Al3 N2 Sr7 [No. 65]
functional: r2SCAN
n(Al 3p) per atom summed over filled states: 3.0
DOS-weighted average of E − E_F over occupied Al 3p states: -0.92 eV
n(N 2p) per atom summed over filled states: 4.9
DOS-weighted average of E − E_F over occupied N 2p states: -1.49 eV

Y2C(10-14)/K2MgH4(001) interface
functional: r2SCAN+rVV10
shortest interfacial contact distance: 2.49 Å
interface dipole (ID): 2.25 eV

LuBi3O6 [R-3], Co on Lu's site, site 3a at 0 0 0
functional: r2SCAN with HSE06 band edges
remark: further charges may be stable; Its formation energy is below zero at every Fermi level, so either the crystal takes up this defect in bulk, or a competing phase that would limit it isn't listed
charge-state transition level (2+/1+) referenced to the VBM: 0.52 eV
charge-state transition level (2+/1+) under the CBM: 2.94 eV
charge-state transition level (1+/0) referenced to the VBM: 0.84 eV
charge-state transition level (1+/0) under the CBM: 2.62 eV
charge-state transition level (0/1−) referenced to the VBM: 1.73 eV
charge-state transition level (0/1−) under the CBM: 1.73 eV

Ga1 In1 O4 Zn1 [No. 160], ε_biax = -2% in the (0001) plane
functional: r2SCAN
theoretical band gap E_g: 1.7 eV
experimental value: unstrained Ga1 In1 O4 Zn1 (phase not stated): band gap 3.4 eV

Ba1 Be2 N2 [No. 140], calculated at 600 K
functional: r2SCAN
κ_lat: 6.9 W/(m·K)
k_L (no isotope scattering): 6.9 W/(m·K)
lattice thermal conductivity at a crystallite size of 100 nm: 6.2 W/(m·K)
lattice thermal diffusivity (D_lat): 2.6 mm²/s
volumetric heat capacity at constant volume: 2.67 MJ/(m³ K)
heat-capacity-weighted anharmonic linewidth-to-frequency ratio in percent: 3.8

La1 Pd4 Si4 Y1 [No. 123]
functional: r2SCAN
remark: metallic, and in good metals electrons carry most of the heat
bulk modulus divided by modulus of rigidity: 2.30
longitudinal sound velocity: 5.43 km/s
shear-wave speed c_s: 2.85 km/s
Debye sound velocity v_D: 3.19 km/s
T_Debye: 365 K
κ_ph,min: 0.91 W/(m·K)

Ba1 Ni2 P4 [No. 70]
functional: r2SCAN
minimum Ni–P interatomic distance: 2.20 Å
minimum Ba–P interatomic distance: 3.19 Å

As1 Cl6 Cs1 Pb1 [No. 149]
functional: r2SCAN+rVV10
energy above the ground-state hull: 119 meV/atom
atomization energy per atom: 2.98 eV/atom
ρ: 3.26 g/cm3
heat of formation with spin-orbit effects included: -1.301 eV/atom

Cl2 F1 Tb1 [No. 15], free holes
functional: r2SCAN + spin-orbit coupling
absolute Seebeck coefficient S(T = 600 K) at doping level N = 1e+18 cm⁻³: 781 μV/K
absolute Seebeck coefficient S(T = 600 K) at doping level N = 1e+19 cm⁻³: 582 μV/K
absolute Seebeck coefficient S(T = 600 K) at doping level N = 1e+20 cm⁻³: 385 μV/K
absolute Seebeck coefficient S(T = 600 K) at doping level N = 1e+21 cm⁻³: 191 μV/K

Ge1 O6 Rh1 Ru1 [No. 102]
functional: HSE06
largest absolute integrated magnetization in any Ru atomic sphere: 1.08 μ_B
largest absolute integrated magnetization in any Rh atomic sphere: 0.48 μ_B

Tl2MnUCl8 [P2/m]
functional: r2SCAN+U+rVV10
energy above the ground-state hull: 86 meV/atom
ρ: 4.53 g/cm3
heat of formation with spin-orbit effects included: -1.587 eV/atom

Mo9 Ni1 Si6 [No. 121]
functional: r2SCAN
incompressibility: 251 GPa

Sr2YPdO6 [P21/c]
functional: r2SCAN
magnetization M: 0.1 Bohr magnetons per atom

V2Pd3Pt3 [Fmmm]
functional: r2SCAN
incompressibility: 215 GPa

As2 Co2 O8 Sr1 [No. 2]
functional: Boltzmann equation in r2SCAN+U
remark: without scattering by spins
κ_lat anisotropy ratio (max/min) at 300 K from BTE calculations using r2SCAN with a Hubbard U correction: 1.37
κ_lat along the lowest-conductivity axis (T = 300 K, BTE, r²SCAN+U): 1.18 W/(m·K)
average lattice thermal conductivity at 300 K (r2SCAN+U): 1.30 W/(m·K)

Cd1 S3 Zn2 [No. 43]
functional: r2SCANh
theoretical minimum vertical gap between the valence and conduction bands: 2.82 eV
theoretical band gap including spin-orbit coupling: 2.80 eV
ρ: 4.41 g/cm3
energy above the convex hull of competing phases: 12 meV/atom

ordered Sr3In0.5Al0.5 [No. 139], (100) surface plane, slab thickness = 14.3 Å
functional: rMS-RPBEl
remark: doubtful: it includes the strain energy of another functional's geometry
specific surface energy: 0.4 J/m²

Hg2 Mg1 Te3 [No. 9]
functional: HSE06 + spin-orbit coupling
σ/τ at zero doping and T = 600 K: 0.0018 ×10¹⁸ per Ω m s
σ/τ at zero doping and T = 900 K: 0.039 ×10¹⁸ per Ω m s

RbNa2Au3As2 [R-3m]
functional: r2SCAN+rVV10
highest lattice vibrational frequency: 246 1/cm
ω_LO,max at Γ: 246 1/cm
DOS-weighted average phonon frequency ω_av: 107 1/cm
θ_D (from mean phonon frequency): 205 K
largest phonon band gap: 35 1/cm
ZPVE: 19.8 meV/atom

Ca1 F12 Sb2 [No. 5]
functional: r2SCAN+rVV10
C46: -4.6 GPa

B2 Ir1 La2 N2 Ni1 [No. 115]
functional: r2SCAN
R at λ = 450 nm: 37 %
R at λ = 550 nm: 42 %
R at λ = 633 nm: 38 %
R at λ = 650 nm: 38 %

Co5 In6 Ni1 [No. 65]
functional: PET-OMat-S (machine-learned potential)
lowest zone-center optical phonon frequency (negative if imaginary): 69.17 1/cm

SrSc4 [I4/mmm]
functional: r2SCAN
volume scaling exponent of the magnetic moment: -0.26
bulk modulus: 36.7 GPa

Al2 Cu3 Ga1 Se6 [No. 5], (11-2) surface plane, terminated by 3 Se over 3 Al, 3 Se and Ga2Al, from the bulk band edges
functional: r2SCAN
VBM depth below vacuum: 5.3 eV

HgPt2S3 [P-3m1], neutral Pt vacancy
functional: r2SCAN
ΔM_tot per vacancy: 0.00 μ_B

Ca1 Ge1 Zn1 [No. 194], dilute substitutional B on the Ge site
functional: r2SCAN
remark: with a chemical potential of -1.14 eV for the replaced atom
solution energy E_sol (elemental solute reference): 0.82 eV

CaEuAgSi3 [Fmmm], (010) surface
functional: r2SCAN
workfunction: 2.8 eV

B1 O5 V3 [No. 18]
functional: r2SCAN+U
V/N: 10 Å3/atom

Mg1 Pd8 Ti2 [No. 12]
functional: r2SCAN
real part ε_1 of the complex permittivity for 633 nm light: 0.77
imaginary permittivity ε″ at 633 nm: 28

S5 Sn1 Y6 [No. 12]
functional: r2SCAN
DOS-weighted average of E − E_F over occupied S 3p states: -5.36 eV

Co3 Cu1 Mg2 [No. 166]
functional: r2SCAN
V/N: 13 Å3/atom

H1 Tl1 V1 [No. 11]
functional: r2SCAN
V/N: 15 Å3/atom